Compound & Symmetry & Theory & me* [m_e] \\
\hline
VMnLi2F6 & R3 & r2SCAN+U & 0.62 \\
GeS (germanium monosulfide) & P6_3mc & r2SCAN+rVV10 & 0.39 \\
Cu2N2C2SO & Pm & rev-vdW-DF2 & 1.06 \\
AlInMg3S6 & R3m & LDA & 0.24 \\
Th3CeO8 & Pm-3m & r²SCAN & 12.00 \\
ZnGa2S4 & I-42m & r²SCAN & 0.25 \\
MnBi4S7 & C2/m & HSE & 0.24 \\
In3GaSe3S & Cm & HSE06+D3(BJ) & 0.14 \\